Calculated properties

[BLYP+U] VNO [P21/c]: volume of the conventional unit cell (Z = 4) = 116.5 Å³
[r2SCAN] copper tantalum oxide (Cu2TaO3) [P2/c]: volume of the conventional unit cell (Z = 12) = 935.3 Å³
[PET-OMAD-S (machine-learned potential)] A15 Ta3Au [Pm-3n]: volume of the conventional unit cell (8 atoms) = 138.7 Å³
[r2SCAN] Zr-Zn compound Zr2Zn [I4/mmm]: volume of the conventional unit cell = 122.4 Å³, number of atoms in the cell = 6
[rev-vdW-DF2] GaGeS3 [P-31m]: volume of the conventional unit cell = 208.0 Å³, number of atoms in the cell = 10
[PBEsol] BiCdO2Cl [P21/m]: volume of the conventional unit cell (Z = 2) = 187.7 Å³
[LDA] NaBiCl4 [C2/m]: volume of the conventional unit cell (Z = 2) = 308.4 Å³
[r2SCANh] Sn3GeS4 [R3]: volume of the conventional unit cell (hexagonal axes) = 4850 Å³, number of formula units Z = 24
[MACE-MPA-0 (machine-learned potential)] Sc6TeO4 [C2/m]: volume of the conventional unit cell = 320.9 Å³, number of formula units Z = 2
[r2SCAN+rVV10] carobbiite (KF): volume of the conventional unit cell (8 atoms) = 147.1 Å³
[GFN1-xTB (tight binding)] Sn3Si [Imm2] (remark: doubtful: this method may have relaxed the cell to another structure than the given one): volume of the conventional unit cell = 467.2 Å³, number of formula units Z = 4, volume per atom = 29.20 Å³
[mBEEF] Ag5PO4Se [P4/nmm]: volume of the conventional unit cell (Z = 2) = 357.6 Å³